Simulation summary

## YPSe₃S (space group P1̄, no. 2)
r2SCAN+rVV10 results
vibrational entropy (50 K): 30.6 J/(mol K)
vibrational entropy (100 K): 78.0 J/(mol K)
vibrational entropy (200 K): 152.4 J/(mol K)
vibrational entropy (298 K): 204.0 J/(mol K)
vibrational entropy (600 K): 303.0 J/(mol K)
vibrational entropy (1000 K): 378.0 J/(mol K)

## Ga₄Pt₅Ba₂ (space group Fmmm, no. 69)
DFT (r2SCAN) results
energy above hull: 25 meV/atom
cohesive energy: 4.87 eV/atom
states at Fermi level: 0.32 per eV per atom
unenhanced Sommerfeld coefficient: 8.2 mJ/(mol K²)
density: 11.19 g/cm³
formation energy with spin-orbit coupling: -0.850 eV/atom